We ran PET-OMAD-S (machine-learned potential) on rock-salt InN (Fm-3m) and found that its volume of the unit cell is 100.6 Å³ and its number of formula units Z is 4.
When orthorhombic PdMgSrGe2 (F222) is calculated with HSE, the unit cell volume (20 atoms) is 417.3 Å³.